Calculated properties

Compound & Space group & Functional & Remark & Result \\
\hline
β-SnSe & Cmcm & r2SCAN+rVV10 & - & conventional cell volume 211.6 Å³; number of formula units Z 4; volume per atom 26.45 Å³ \\
Sr2US4 & Pbam & r2SCAN+rVV10 & - & cell volume (14 atoms) 371.8 Å³ \\
Nb9Fe4Ge & I4/mcm & DFT (PBE) & - & volume of the conventional unit cell (56 atoms) 895.4 Å³; volume per atom 15.99 Å³ \\
Ba6PtNi & P-31c & DFT (r2SCAN) & - & cell volume (Z = 2) 784.8 Å³ \\
PdInF6 & P-1 & DFT (PBEsol) & - & volume of the unit cell (Z = 1) 112.0 Å³ \\
PdAu & Pmma & PET-OMAD-S (machine-learned potential) & - & unit cell volume 62.90 Å³; number of formula units Z 2 \\
AlB2-type scandium diboride & P6/mmm & DFT (PBEsol) & - & cell volume V (Z = 1) 29.57 Å³ \\
cubic perovskite strontium titanate & - & PBE+rVV10L & - & conventional cell volume (Z = 1) 60.74 Å³; volume per atom 12.15 Å³ \\
Ca2Mg3CdNiS7 & R3m & DFT (r2SCAN) & - & conventional cell volume (hexagonal axes) 795.5 Å³; number of atoms in the cell 42 \\
POF & Pna21 & rVV10 & doubtful: two programs disagree under rVV10 & unit cell volume 197.1 Å³; number of formula units Z 4 \\
Sr2OsSbO6 & P21/c & DFT (r2SCAN) & - & unit cell volume (Z = 2) 278.4 Å³ \\
GdIrB2 & Pnma & DFT (r2SCAN) & - & cell volume (Z = 4) 203.8 Å³; volume per atom 12.74 Å³ \\
Pt7Ag3 & Amm2 & DFT (r2SCAN) & - & unit cell volume 315.0 Å³; number of atoms in the cell 20 \\
Ca3GeSe4 & Pmm2 & r2SCAN+rVV10 & - & volume of the unit cell 201.8 Å³; number of formula units Z 1; volume per atom 25.22 Å³ \\
Ca2Cd6SiGe & P4mm & DFT (PBEsol) & - & unit-cell volume (10 atoms) 227.5 Å³; volume per atom 22.75 Å³ \\
Sc4ZrN & C2/c & DFT (r2SCAN) & - & unit-cell volume (Z = 4) 485.4 Å³; volume per atom 20.22 Å³ \\
Ti3NbC4 & Cmmm & r2SCAN+rVV10 & - & cell volume 166.1 Å³; number of formula units Z 2; volume per atom 10.38 Å³ \\
RhCuGa2 & Cmme & DFT (r2SCAN) & - & unit-cell volume 214.7 Å³; number of formula units Z 4; volume per atom 13.42 Å³ \\
Na3La2CeS6 & C2/m & r2SCAN+rVV10 & - & unit cell volume (Z = 2) 597.6 Å³ \\
KMgAs & P4/nmm & DFT (r2SCAN) & - & cell volume 160.6 Å³; number of atoms in the cell 6; volume per atom 26.77 Å³ \\
Al5P2As2Sb & Imm2 & DFT (PBEsol) & - & conventional cell volume 458.9 Å³; number of formula units Z 2; volume per atom 22.94 Å³ \\
Cs2Sn2O3 & C2/c & r2SCAN+rVV10 & - & unit cell volume 703.1 Å³; number of atoms in the cell 28 \\
K2PdTe2 & Cmc21 & r2SCAN+SOC & - & cell volume V 675.1 Å³; number of atoms in the cell 20 \\
potassium nitrite & Imm2 & r2SCAN+D3(BJ) & - & volume of the unit cell (8 atoms) 144.1 Å³ \\
Y2S2BrCl & Pmm2 & r2SCAN+rVV10 & - & conventional cell volume 166.4 Å³; number of formula units Z 1; volume per atom 27.73 Å³ \\
2H delafossite copper gallium oxide & - & r2SCAN+D3(BJ)-ATM & - & unit-cell volume 86.49 Å³; number of formula units Z 2 \\
Rh5ZnB2 & Immm & DFT (r2SCAN) & - & cell volume V 194.1 Å³; number of atoms in the cell 16 \\
Ba3SrO4 & Pm-3m & DFT (r2SCAN) & - & unit cell volume 163.0 Å³; number of formula units Z 1 \\
Na2AlGaS4 & C2 & DFT-LDA & - & conventional cell volume (16 atoms) 318.6 Å³; volume per atom 19.91 Å³ \\
AgIn8As7S32 & P1 & r2SCAN+rVV10 & - & unit cell volume (Z = 1) 1209 Å³; volume per atom 25.18 Å³ \\
KSrCeBiO6 & F-43m & DFT (r2SCAN) & - & unit-cell volume (Z = 4) 629.2 Å³ \\
rutile SnO2 & P42/mnm & r2SCAN+D3(BJ) & - & unit-cell volume (6 atoms) 72.03 Å³; volume per atom 12.00 Å³ \\